{"formula": "Co", "sg": "Fm-3m, no. 225", "xc": "PBE", "remark": "doubtful", "unit cell volume [Å³]": 41.14, "number of atoms in the cell": 4}
{"formula": "PtIr", "sg": "Pmmn, no. 59", "xc": "PBEsol", "cell volume (4 atoms) [Å³]": 58.17}
{"formula": "B2 TlCl", "xc": "PET-MAD-S 1.6 (machine-learned potential)", "unit-cell volume [Å³]": 56.59, "number of formula units Z": 1, "volume per atom [Å³]": 28.30}
{"formula": "Nb3MoO6", "sg": "R3, no. 146", "xc": "PBEsol", "unit cell volume (hexagonal axes) [Å³]": 333.0, "number of atoms in the cell": 30}
{"formula": "Ba2PdH6", "sg": "Cmce, no. 64", "xc": "r2SCAN", "unit-cell volume (36 atoms) [Å³]": 518.8, "volume per atom [Å³]": 14.41}
{"formula": "YNi2Te3", "sg": "P21/m", "xc": "r2SCAN", "unit cell volume (12 atoms) [Å³]": 298.7}
{"formula": "V2HfMoO8", "sg": "Cmm2, no. 35", "xc": "PET-OMat-S (machine-learned potential)", "remark": "doubtful: it relaxed to a cell whose proportions differ from the given one's by over 8%", "unit cell volume (24 atoms) [Å³]": 271.7, "volume per atom [Å³]": 11.32}
{"formula": "TaN", "sg": "P63/mmc, no. 194", "xc": "PBEsol", "unit cell volume [Å³]": 41.97, "number of formula units Z": 2, "volume per atom [Å³]": 10.49}
{"formula": "ZrNb4", "sg": "C2/m, no. 12", "xc": "HSEsol", "unit-cell volume (Z = 2) [Å³]": 183.4}
{"formula": "CaCN2", "sg": "R-3m, no. 166", "xc": "PBE", "conventional cell volume (hexagonal axes, Z = 3) [Å³]": 177.7}
{"formula": "VW3", "sg": "I4/mmm", "xc": "HSE06", "conventional cell volume (Z = 2) [Å³]": 120.9, "volume per atom [Å³]": 15.11}
{"formula": "Al3P2As", "sg": "I-4m2", "xc": "PBEsol", "cell volume V [Å³]": 255.1, "number of atoms in the cell": 12}
{"formula": "CaAuCd", "sg": "Pnma, no. 62", "xc": "r2SCAN", "cell volume (12 atoms) [Å³]": 282.2}
{"formula": "SbVS4", "sg": "P-6m2, no. 187", "xc": "PBE+D3(BJ)", "unit cell volume [Å³]": 115.3, "number of formula units Z": 1}
{"formula": "InGaTe2", "sg": "R3m, no. 160", "xc": "r²SCAN+D3(BJ)", "unit cell volume (hexagonal axes) [Å³]": 793.8, "number of formula units Z": 6, "volume per atom [Å³]": 33.08}
{"formula": "Zn2SnGeO6", "sg": "R3", "xc": "rigid-ion Morse (force field)", "cell volume (hexagonal axes) [Å³]": 306.4, "number of formula units Z": 3, "volume per atom [Å³]": 10.21}
{"formula": "GaCl3", "sg": "C2/m, no. 12", "xc": "SCAN", "volume of the conventional unit cell [Å³]": 480.5, "number of formula units Z": 4}
{"formula": "Cr3Si-type Ti3Pt", "xc": "HSE06", "unit cell volume [Å³]": 125.9, "number of atoms in the cell": 8}
{"formula": "PdAu2InBi", "sg": "P3m1, no. 156", "xc": "r2SCAN", "unit-cell volume [Å³]": 244.3, "number of formula units Z": 2, "volume per atom [Å³]": 24.43}
{"formula": "ZnAl2O4", "sg": "Cmcm, no. 63", "xc": "PBEsol", "volume of the conventional unit cell [Å³]": 243.4, "number of formula units Z": 4, "volume per atom [Å³]": 8.693}
{"formula": "RbPbSbBr4Cl2", "sg": "C2, no. 5", "xc": "LDA", "remark": "doubtful: it relaxed to a cell whose proportions differ from the given one's by over 8%", "unit cell volume (18 atoms) [Å³]": 628.5}
{"formula": "MgInGa4", "sg": "F-43m, no. 216", "xc": "r2SCAN", "unit-cell volume (24 atoms) [Å³]": 473.3}
{"formula": "RbAcTiO4", "sg": "P21/c, no. 14", "xc": "r2SCAN", "cell volume (Z = 4) [Å³]": 469.6}
{"formula": "Mo2IrPd", "sg": "Pmm2, no. 25", "xc": "r2SCAN", "conventional cell volume (4 atoms) [Å³]": 59.28}